Simulation summary

## Ba2F12K2V3 (R-3)
r2SCAN+U results
theoretical density: 4.10 g cm⁻³
decomposition energy ΔEd (compound minus competing phases): 97 meV per atom

## MgCdS2 (P3m1), +3% uniaxial strain along [0001], other dimensions held
DFT-PBEsol results
mean nearest-neighbour distance: 2.497 angstrom
minimum first-shell coordination distance d_min of Mg: 2.482 angstrom
d_max from Mg to its first coordination shell: 2.488 angstrom

## LiMgPd (P4/nmm)
DFT (r2SCAN) results
theoretical density: 4.73 g cm⁻³
decomposition energy ΔEd (compound minus competing phases): 63 meV per atom
cohesion energy: 2.88 eV/atom
electronic density of states at the Fermi level N(EF): 0.29 per eV per atom

## B2SSe3W (P3m1)
PBEsol, with the gap widened to HSE06's results
electronic part of the relative permittivity after widening the bandgap to that of HSE06: 8.9
static permittivity εs (HSE06-corrected band gap): 9.2